Computed values

We ran DFT (r2SCAN) on rhombohedral BaSiF6 [R-3m, rhombohedral] and found that its unit cell volume (hexagonal axes, 24 atoms) is 311.9 Å³. When triclinic FeCuLi2F6 [P1, triclinic] is calculated with r2SCAN+U, the unit cell volume (Z = 1) is 105.5 Å³. We ran DFT (PBEsol) on SnAl3 [Cmmm] and found that its conventional cell volume is 153.4 Å³, its number of formula units Z is 2 and its volume per atom is 19.18 Å³. When monoclinic Ta2Cl [C2/m, monoclinic] is calculated with DFT (PBEsol), the volume of the unit cell is 103.5 Å³, the number of formula units Z is 2 and the volume per atom is 17.25 Å³. When monoclinic SnPSe3 [P2_1/c, monoclinic] is calculated with DFT (PBE), the volume of the conventional unit cell is 543.6 Å³, the number of atoms in the cell is 20 and the volume per atom is 27.18 Å³. When rhombohedral LuHoS3 [R3c, rhombohedral] is calculated with r2SCAN+rVV10, the cell volume (hexagonal axes) is 722.7 Å³, the number of atoms in the cell is 30 and the volume per atom is 24.09 Å³. We ran rVV10 on monoclinic ordered BiGaTe1.5S1.5 [Pm, monoclinic] and found that its conventional cell volume (10 atoms) is 278.9 Å³ and its volume per atom is 27.89 Å³. We ran DFT (PBE) on orthorhombic ZrHf3CN3 [Amm2, orthorhombic] and found that its volume of the unit cell (Z = 2) is 192.2 Å³. We ran DFT (r2SCAN) on orthorhombic ReNb3 [Immm, orthorhombic] and found that its volume of the unit cell (8 atoms) is 136.2 Å³. When L10 AuAg [P4/mmm, tetragonal] is calculated with EAM (force field), the unit cell volume (Z = 1) is 33.50 Å³ and the volume per atom is 16.75 Å³. When cubic GaTi3B [Pm-3m, cubic] is calculated with LAK, the cell volume V (5 atoms) is 78.07 Å³ and the volume per atom is 15.61 Å³. We ran DFT (r2SCAN) on orthorhombic TiCaO2Se [Pmm2, orthorhombic] and found that its unit cell volume is 81.77 Å³ and its number of atoms in the cell is 5. We ran DFT (r2SCAN) on orthorhombic Y2Sr2CP2 [Pnma, orthorhombic] and found that its unit cell volume (Z = 4) is 717.4 Å³. We ran vdW-DF2 on rhombohedral HgPb4S2Se3 [R3m, rhombohedral] and found that its unit cell volume (hexagonal axes) is 1175 Å³, its number of formula units Z is 3 and its volume per atom is 39.16 Å³. When tetragonal Bi5Sr8Te [I-4, tetragonal] is calculated with r2SCAN+rVV10, the unit-cell volume is 1023 Å³, the number of atoms in the cell is 28 and the volume per atom is 36.55 Å³. We ran DFT (PBE) on cubic Si5C3 [P-43m, cubic] and found that its volume of the conventional unit cell is 101.2 Å³, its number of formula units Z is 1 and its volume per atom is 12.65 Å³. When orthorhombic PtNbGe [Pnma, orthorhombic] is calculated with PET-OMat-S (machine-learned potential), the unit cell volume (12 atoms) is 195.7 Å³. When trigonal ZrAsBr [P3m1, trigonal] is calculated with optB88-vdW, the cell volume is 80.26 Å³ and the number of atoms in the cell is 3. When Cu3TaO4 [P-62m] is calculated with DFT (r2SCAN), the volume of the conventional unit cell is 100.6 Å³ and the number of formula units Z is 1. We ran DFT (r2SCAN) on trigonal VCoCs2Cl6 [P-3m1, trigonal] and found that its volume of the conventional unit cell is 271.5 Å³, its number of atoms in the cell is 10 and its volume per atom is 27.15 Å³. We ran DFT (r2SCAN) on hexagonal NiBa2As2 [P6_3/mmc, hexagonal] and found that its volume of the unit cell is 285.7 Å³ and its number of formula units Z is 2. When Ca4InSi [C2/c] is calculated with DFT (r2SCAN), the volume of the conventional unit cell is 743.0 Å³ and the number of atoms in the cell is 24. When Li2Co3Ni3C2 [P-4m2] is calculated with DFT (PBEsol), the unit cell volume (10 atoms) is 100.3 Å³. We ran CHGNet 0.3.0 (machine-learned potential) on monoclinic ordered In0.5Al0.25Ga0.25N [Pm, monoclinic] and found that its unit-cell volume is 106.8 Å³, its number of atoms in the cell is 8 and its volume per atom is 13.35 Å³.